According to r²SCAN, Al6 Hf1 W1 (space group P4/mmm, #123) has a plasma frequency of 2.88 eV, a rms Fermi velocity of 3.84 ×10⁵ m/s, a resistivity times mean free path of 25.0 ×10⁻¹⁶ Ω m², a lowest plasma frequency of 2.48 eV, a highest plasma frequency of 3.07 eV and a resistivity times mean free path along best axis of 22.1 ×10⁻¹⁶ Ω m².
At the r²SCAN level, Ba2Au4In3Sn (space group P-4m2) shows a plasma frequency of 4.20 eV, a rms Fermi velocity of 5.63 ×10⁵ m/s, a resistivity times mean free path of 17.1 ×10⁻¹⁶ Ω m², a lowest plasma frequency of 2.63 eV, a highest plasma frequency of 4.79 eV and a resistivity times mean free path along best axis of 13.0 ×10⁻¹⁶ Ω m².